{"compound": "InGa2AlN2As2", "space_group": "Pm", "method": "HISS", "volume of the conventional unit cell [Å³]": 135.9, "number of formula units Z": 1}